Computed values

* In4ScLa (P6/mmm): HSE06 calculated band gap 0.00 eV
* CuGe12Si16P3 (P1): HSE06 calculated band gap 0.59 eV
* PbInPuCl6 (P-31c): HSE06 calculated band gap 3.07 eV
* mullite-type Mn2LaO5: HSE06 calculated band gap 3.17 eV
* Ti6FeSbO16 (P2): r²SCAN+U calculated band gap 2.56 eV
* YFeInGaN4 (P21): r²SCAN calculated band gap 1.39 eV
* AuTaTi (P4/nmm): HSE06 calculated band gap 0.00 eV
* BeO (P42/mnm), +2% (110) biaxial strain: GW (G0W0 from r²SCAN) calculated band gap 9.95 eV [experimental value: unstrained BeO (P63mc): band gap 10.59 eV (ground-state structure, not zinc-blende; at Γ)]